First-principles data

Crystal & Symmetry & System & Method & Result \\
\hline
SrHfO₃/AgNbO₃ heterojunction, coherently strained to (001)-oriented KNbO₃ & - & - & a dielectric-dependent hybrid+SOC & valence band discontinuity ΔEv (positive if higher in SrHfO₃) -1.181 eV; calculated band gap Eg of SrHfO₃ 6.318 eV; calculated band gap Eg of AgNbO₃ 2.237 eV \\
GeSi₅ & Imm2 & ε_[010] = -2.25%, uniaxial & HSE06 & calculated Eg^dir 1.606 eV \\